Computed values

r2SCAN gives Na3LiRu2O6 in C2/m, no. 12 a Neel temperature of 78 K, a mean field temperature of 277 K, a Curie Weiss temperature of 205 K, a magnon bandwidth of 122 meV and a fastest magnon speed of 15 km/s.

In the lab, Ca2MnFeO5 (Pnma) shows a Néel temperature of 407 K (brownmillerite). r2SCAN gives Ca2MnFeO5 in Pnma a Neel temperature of 429 K, a mean field temperature of 782 K, a Curie Weiss temperature of -768 K, a magnon bandwidth of 106 meV, a fastest magnon speed of 38 km/s and a slowest magnon speed of 16 km/s.

r2SCAN+U gives BaFe2(P2O7)2 in P-1, no. 2 a Neel temperature of 24 K, a mean field temperature of 41 K, a Curie Weiss temperature of -53 K, a magnon bandwidth of 4.7 meV, a fastest magnon speed of 2.9 km/s and a slowest magnon speed of 0.75 km/s.

r2SCAN+U gives SrCu3Zr4O12 in Im-3 a Neel temperature of 11 K, a mean field temperature of 14 K, a Curie Weiss temperature of -6.4 K, a magnon bandwidth of 11 meV and a fastest magnon speed of 3.2 km/s.

r2SCAN predicts that CoRhSb2 in Pmma, no. 51 (remark: The state that began with all its spins parallel has lost its moments, and lies 22 meV per spin above this order in r2SCAN, which is far less than parallel spins do in the model. So its spins don't follow the model, and none of these values can be relied on) has a Neel temperature of 307 K, a mean field temperature of 372 K, a Curie Weiss temperature of -147 K and a magnon bandwidth of 278 meV.

r2SCAN+U gives Cs2SrEuSb2 in P-4m2, no. 115 a Neel temperature of 14 K, a mean field temperature of 28 K, a Curie Weiss temperature of -30 K, a magnon bandwidth of 2.1 meV and a fastest magnon speed of 1.3 km/s.

r2SCAN+U gives SrCoF4 in P21 a Neel temperature of 28 K, a mean field temperature of 82 K, a Curie Weiss temperature of -83 K, a magnon bandwidth of 14 meV, a fastest magnon speed of 7.6 km/s and a slowest magnon speed of 0.37 km/s.

r2SCAN predicts that NaOsO2F2 in P21/c, no. 14 has a Neel temperature of 490 K, a mean field temperature of 1110 K, a Curie Weiss temperature of -842 K, a magnon bandwidth of 376 meV and a fastest magnon speed of 110 km/s.

r2SCAN+U gives Tl3CdNi2F9 in P-3m1, no. 164 a Neel temperature of 56 K, a mean field temperature of 108 K, a Curie Weiss temperature of -123 K, a magnon bandwidth of 27 meV, a fastest magnon speed of 9.8 km/s and a slowest magnon speed of 6.8 km/s.

r2SCAN+U predicts that MoP4O12 in C2/c has a Neel temperature of 1.2 K, a mean field temperature of 2.1 K, a Curie Weiss temperature of -1.8 K, a magnon bandwidth of 0.60 meV, a fastest magnon speed of 0.40 km/s and a slowest magnon speed of 0.06 km/s.

r2SCAN gives Gd2ZrO5 in Cmcm, no. 63 a Neel temperature of 3.9 K, a mean field temperature of 12 K and a Curie Weiss temperature of -16 K.

r2SCAN+U+rVV10 gives KLiFeCl5 in C2/c, no. 15 a Neel temperature of 8.6 K, a mean field temperature of 12 K, a Curie Weiss temperature of -9.5 K, a magnon bandwidth of 1.3 meV, a fastest magnon speed of 0.94 km/s and a slowest magnon speed of 0.32 km/s.

r2SCAN+U gives MgTi2Si4O12 in P1, no. 1 a Neel temperature of 3.4 K, a mean field temperature of 37 K, a Curie Weiss temperature of -27 K, a magnon bandwidth of 14 meV, a fastest magnon speed of 4.8 km/s and a slowest magnon speed of 0.83 km/s.

Experiment gives KFeF4 (Cmcm) a Néel temperature of 137 K. Experiment gives KFeF4 (phase not stated) a Curie-Weiss temperature of -250 K (approximate value). r2SCAN+U predicts that KFeF4 in Cmcm has a Neel temperature of 151 K, a mean field temperature of 372 K, a Curie Weiss temperature of -381 K, a magnon bandwidth of 38 meV and a fastest magnon speed of 17 km/s.

r2SCAN gives ScFe2Ge2 in Pbcm a Neel temperature of 852 K, a mean field temperature of 1560 K, a magnon bandwidth of 666 meV, a fastest magnon speed of 95 km/s and a slowest magnon speed of 76 km/s.

r2SCAN gives Y2MgCo2 in C2/c, no. 15 a Neel temperature of 379 K, a mean field temperature of 868 K and a Curie Weiss temperature of 369 K.

r2SCAN predicts that KMnIrO6 in P312 has a Neel temperature of 168 K, a mean field temperature of 326 K, a Curie Weiss temperature of 319 K and a magnon bandwidth of 128 meV.

r2SCAN gives Hf5Fe4Zn in P4/mmm, no. 123 a Neel temperature of 373 K, a mean field temperature of 521 K and a Curie Weiss temperature of 368 K.

r2SCAN predicts that LiGdAuAl in F-43m has a Neel temperature of 7.4 K, a mean field temperature of 35 K, a Curie Weiss temperature of -162 K, a magnon bandwidth of 3.9 meV and a fastest magnon speed of 2.6 km/s.

r2SCAN gives Na2LiCrH6 in Fm-3m a Neel temperature of 4.6 K, a mean field temperature of 13 K, a Curie Weiss temperature of -48 K, a magnon bandwidth of 3.1 meV and a fastest magnon speed of 1.5 km/s.

r2SCAN predicts that Mg2CoN2 in C2/m has a Neel temperature of 211 K, a mean field temperature of 933 K, a Curie Weiss temperature of -838 K, a magnon bandwidth of 176 meV, a fastest magnon speed of 58 km/s and a slowest magnon speed of 17 km/s.

r2SCAN+U+rVV10 predicts that TlGeVI6 in P312, no. 149 has a Neel temperature of 181 K, a mean field temperature of 367 K, a Curie Weiss temperature of 367 K and a magnon bandwidth of 142 meV.

r2SCAN+U gives Hg2Co2O2(SO4)2·H2O in Pbcm, no. 57 a Neel temperature of 8.6 K, a mean field temperature of 13 K, a Curie Weiss temperature of -12 K, a magnon bandwidth of 2.5 meV, a fastest magnon speed of 1.1 km/s and a slowest magnon speed of 0.75 km/s.

r2SCAN gives Ca2CoNbO6 in P21/m, no. 11 a Neel temperature of 207 K, a mean field temperature of 475 K, a Curie Weiss temperature of -404 K, a magnon bandwidth of 70 meV, a fastest magnon speed of 39 km/s and a slowest magnon speed of 16 km/s.

r2SCAN predicts that Ag2HgRuF8 in P2/m has a Neel temperature of 4.6 K, a mean field temperature of 6.9 K, a Curie Weiss temperature of -1.2 K, a magnon bandwidth of 2.5 meV, a fastest magnon speed of 1.1 km/s and a slowest magnon speed of 0.40 km/s.

r2SCAN+U+rVV10 gives MnGe3Cl8 in P1, no. 1 a Neel temperature of 8.9 K, a mean field temperature of 43 K, a Curie Weiss temperature of -43 K, a magnon bandwidth of 4.4 meV, a fastest magnon speed of 3.5 km/s and a slowest magnon speed of 0.31 km/s.

Experimentally, BaCo2(PO4)2 (trigonal BaMg2(AsO4)2 type, R-3) has a Néel temperature of 3.8 K (polycrystal, helical structure, coexisting with collinear antiferromagnetic one). r2SCAN+U gives BaCo2(PO4)2 in P-3, no. 147 a Neel temperature of 1.8 K, a mean field temperature of 6.0 K, a Curie Weiss temperature of -10 K, a magnon bandwidth of 0.85 meV and a fastest magnon speed of 0.21 km/s.

r2SCAN gives Ti3Pd2Cu in Cmmm a Neel temperature of 115 K, a mean field temperature of 298 K and a magnon bandwidth of 551 meV.

r2SCAN+U+rVV10 predicts that TlHg2MnCl8 in P-1, no. 2 has a Neel temperature of 2.3 K, a mean field temperature of 3.5 K, a Curie Weiss temperature of -4.2 K, a magnon bandwidth of 0.50 meV, a fastest magnon speed of 0.45 km/s and a slowest magnon speed of 0.10 km/s.

r2SCAN predicts that AgIrF6 in I-4m2 has a Neel temperature of 19 K, a mean field temperature of 25 K, a Curie Weiss temperature of -28 K, a magnon bandwidth of 6.8 meV and a fastest magnon speed of 3.2 km/s.